First-principles data

r2SCAN meta-GGA run on tetragonal Ca2Ir4AlSi3 [P-4m2, tetragonal] finished: DOS at E_F with SOC = 0.37 per eV per atom, cohesive energy including spin-orbit coupling = 5.69 eV atom⁻¹
r²SCAN+rVV10 run on monoclinic Rb2CeCl8 [C2/m, monoclinic] finished: number of 4p electrons per rubidium atom in filled states = 6.0, Rb 4p-band center vs. VBM (occupied states) = -8.84 eV, number of 5d electrons per cerium atom in filled states = 2.0, number of 4f electrons per cerium atom in filled states = 1.0, Ce 4f-band center vs. VBM (occupied states) = -1.02 eV, number of 3p electrons per chlorine atom in filled states = 5.3
r²SCAN+rVV10 run on non-crystalline silicon boron aluminum oxide (B/(Si+B+Al) = 0.19, Al/(Si+B+Al) = 0.14) (remark: a learned potential made the glass; the cells have voids) finished: longitudinal acoustic velocity = 5.52 km/s, v_T = 3.33 km/s
r²SCAN+rVV10 run on C12H9ClN2O4S [Cc] finished: Cl quadrupolar coupling magnitude = 69.3 MHz, frequency of the uppermost Cl NQR line = 34.7 MHz
r²SCAN+rVV10 run on monoclinic C12H10CdCl2N6S2 [P2/c, monoclinic] finished: density = 1.97 g/cm³
r2SCAN meta-GGA run on PdCuF6 [R-3], Au substituting for Cu, 1 in 4 finished: highest spin moment of any atom = 0.841 μB
r2SCAN meta-GGA run on tetragonal Zr3Pt12Ga [P4/mmm, tetragonal] finished: DOS(E_F) = 0.29 per eV per atom
r2SCAN meta-GGA run on monoclinic Pb2MnSbO8 [C2/m, monoclinic] finished: magnetic moment per atom = 0.0 Bohr magnetons per atom